C12H10Cl2ZnN2O4 (space group #2) | HSE06+D3(BJ) | energy of formation: -0.43 eV/atom
Mn3Ta2O8 (space group #88) | r2SCAN+rVV10, corrected for spin-orbit coupling | energy of formation: -2.62 eV/atom
Y6WTe2 (space group #189) | r2SCAN+rVV10 | energy of formation: -0.61 eV/atom
Y2MgPd3Al4 (space group #115) | r2SCAN | energy of formation: -0.74 eV/atom
Cs3PmTm2S6 (space group #12) | r2SCAN+rVV10 | energy of formation: -2.16 eV/atom
Cs2Ce2O5 (space group #12) | r2SCAN | energy of formation: -2.83 eV/atom
Ag2Al (space group P21/m) | HSE06 | energy of formation: -0.07 eV/atom
Ag5Si (space group #12) | PBEsol | energy of formation: 0.06 eV/atom
NaAlSi3O8 (space group #2) | r2SCAN | energy of formation: -3.01 eV/atom; vs experimental value: formation enthalpy = -3935.1 kJ/mol (low albite, 298 K, from the elements, adjusted for consistency with phase equilibria)
BaPt4Ge4 (space group I4/m) | r2SCAN | energy of formation: -0.66 eV/atom
Li2SrGeTe4 (space group I-42m) | r2SCAN | energy of formation: -0.98 eV/atom
Zn3BeS4 (space group #160) | r2SCAN+rVV10 | energy of formation: -1.00 eV/atom
Rb2TeCl6 (space group #87) | rev-vdW-DF2 (remark: doubtful: it includes the strain energy of another functional's geometry) | energy of formation: -1.45 eV/atom; vs experimental value: Rb2TeCl6 (Fm-3m): formation enthalpy = -1237 kJ/mol (single crystal, 298 K)
CaAg2Bi2 (space group #63) | r2SCAN | energy of formation: -0.33 eV/atom
Ag2ZnCl4 (space group #40) | vdW-DF2 (remark: doubtful: it includes the strain energy of another functional's geometry) | energy of formation: -0.93 eV/atom
CsRbNa2TiO4 (space group #46) | r2SCAN+rVV10 | energy of formation: -2.29 eV/atom
CsMg4As3 (space group #123) | PBEsol | energy of formation: -0.65 eV/atom
CoTeI (space group #11) | r2SCAN+rVV10 | energy of formation: -0.29 eV/atom
TbRe2 (space group #194) | r2SCAN | energy of formation: -0.23 eV/atom
Hf3InN (space group #221) | MS2 (remark: doubtful: it includes the strain energy of another functional's geometry) | energy of formation: -0.78 eV/atom
RbBa2P5O15 (space group #7) | optB86b-vdW | energy of formation: -2.58 eV/atom
Ti3Co2Pd2As4 (space group #6) | r2SCAN | energy of formation: -0.68 eV/atom
Eu3P3N7 (space group #13) | r2SCAN | energy of formation: -1.15 eV/atom
C16H12N4O4Zn (space group #15) | r2SCAN+rVV10 | energy of formation: -0.23 eV/atom